First-principles data

| Formula | Symmetry | Method | Remark | Result |
|---|---|---|---|---|
| rock-salt MnO | Fm-3m, No. 225 | PBEsol | not the ground state | unit cell volume (Z = 4) 81.72 Å³ |
| Sc6Sn2As | P-62m | PET-MAD-S 1.6 (machine-learned potential) | - | unit cell volume 200.5 Å³; number of atoms in the cell 9 |
| cubic GeHfO4 | F-43m, No. 216 | PBE+U | - | unit cell volume (24 atoms) 620.1 Å³ |
| orthorhombic HfZrNi4Cu6 | Immm, No. 71 | r²SCAN | - | unit cell volume 312.3 Å³; number of formula units Z 2 |
| tetragonal Sn2O | P4/nmm, No. 129 | r2SCAN+rVV10 | - | volume of the unit cell (78 atoms) 1673 Å³; volume per atom 21.45 Å³ |
| Mn4CoNi3Ge4 | Pm | PBE | - | unit-cell volume (Z = 1) 155.5 Å³ |
| orthorhombic CaScIrPt | Amm2, No. 38 | MACE-MPA-0 (machine-learned potential) | doubtful: it relaxed to a cell whose proportions differ from the given one's by over 8% | unit cell volume 160.6 Å³; number of formula units Z 2 |
| monoclinic K2TlBi3S6 | C2/m, No. 12 | PBEsol | doubtful: it relaxed to a cell whose proportions differ from the given one's by over 8% | volume of the conventional unit cell 634.5 Å³; number of atoms in the cell 24 |
| Eu4O4SeS | C2/m | SevenNet-l3i5 (machine-learned potential) | - | conventional cell volume (20 atoms) 375.7 Å³ |
| triclinic AgInCr2O8·2H2O | P-1, No. 2 | r²SCAN | - | unit cell volume 202.3 Å³; number of atoms in the cell 18; volume per atom 11.24 Å³ |
| tetragonal ErMn2Si2 | I4/mmm, No. 139 | MACE-MPA-0 (machine-learned potential) | - | volume of the conventional unit cell 155.8 Å³; number of atoms in the cell 10; volume per atom 15.58 Å³ |
| monoclinic Zr4GeSb7 | Pm, No. 6 | r²SCAN | - | unit cell volume 282.0 Å³; number of atoms in the cell 12 |
| tetragonal Ti2AuCuSi4 | P-4m2, No. 115 | PBEsol | - | cell volume V (8 atoms) 113.4 Å³ |
| monoclinic GeP | - | PBE+D3 | - | volume of the unit cell (24 atoms) 473.3 Å³ |
| monoclinic ZrCl3 | C2/m, No. 12 | r2SCAN+D4 | - | volume of the unit cell (16 atoms) 417.9 Å³ |
| tetragonal Ca5Bi2O2 | P4/mmm, No. 123 | PBEsol+D3 | - | cell volume (Z = 1) 207.5 Å³ |
| rhombohedral ordered Ba0.5Sr0.5TiO3 | R3m, No. 160 | PBE | - | unit cell volume (hexagonal axes) 385.3 Å³; number of atoms in the cell 30 |
| cubic TaNb3Co4Ge4 | P-43m, No. 215 | LDA | - | cell volume 175.5 Å³; number of formula units Z 1 |
| triclinic Sn3As2Se3S3 | P1, No. 1 | HSE06 | - | unit cell volume (11 atoms) 300.6 Å³ |
| PbSn2HgSe4 | P2/m | PET-OMat-S (machine-learned potential) | - | cell volume V (8 atoms) 220.7 Å³ |
| InSb-I | - | PBE | - | unit-cell volume 292.1 Å³; number of atoms in the cell 8; volume per atom 36.51 Å³ |
| Hf4MoN2 | I4/mmm | r²SCAN | - | unit-cell volume 211.0 Å³; number of formula units Z 2 |
| tetragonal Nb2CN | P4/mmm, No. 123 | PBE | - | unit-cell volume 44.07 Å³; number of formula units Z 1 |
| Rb3Ag11Cd10 | P-6 | r2SCAN+rVV10 | - | volume of the conventional unit cell (24 atoms) 662.4 Å³; volume per atom 27.60 Å³ |
| monoclinic Y6BiAs2Se3 | C2/m, No. 12 | r2SCAN+rVV10 | - | unit cell volume 604.8 Å³; number of formula units Z 2; volume per atom 25.20 Å³ |
| rhombohedral Al3PO7 | R3m, No. 160 | r²SCAN | - | unit cell volume (hexagonal axes) 334.3 Å³; number of formula units Z 3 |
| trigonal Li3Cu4Si2 | P-3m1, No. 164 | r²SCAN | - | conventional cell volume 106.4 Å³; number of formula units Z 1 |
| LiOsBi2O6 | R3 | SevenNet-0 (machine-learned potential) | - | unit cell volume (hexagonal axes, 30 atoms) 396.6 Å³; volume per atom 13.22 Å³ |
| orthorhombic CsPbIBr2 | Cmc21, No. 36 | r²SCAN | - | volume of the unit cell (Z = 4) 836.9 Å³ |
| orthorhombic ordered PbSe0.5S1.5 | Pma2, No. 28 | HSE06 | - | unit cell volume (12 atoms) 294.3 Å³ |
| AlIn3Se4 | P1 | PET-OMat-S+D3(BJ) (machine-learned potential) | - | volume of the unit cell (8 atoms) 204.5 Å³ |
| orthorhombic ZrMoGe | Cmce, No. 64 | r²SCAN | - | unit cell volume 425.3 Å³; number of atoms in the cell 24 |